Computed values

Calculations on Ag₂TaV₂S₆ (silver tantalum vanadium sulfide) (#2) with r²SCAN yield a gap slope with pressure of -27.3 meV/GPa, a calculated gap slope with log volume of 1.38 eV, a calculated least direct gap slope with log volume of 0.51 eV, a log moment slope with log volume of 0.36 and a hydrostatic bulk modulus of 50.6 GPa.

With r²SCAN, we obtain for the Pd-Au-In compound Pd₄AuIn (#12) (under 12 GPa) a lattice constant a of 8.748 Å, a lattice constant b of 3.866 Å, a lattice constant c of 5.630 Å, a density of 13.55 g/cm³, a mean distance to the nearest neighbour of 2.755 Å and a shortest distance from In to its first shell of neighbours of 2.753 Å.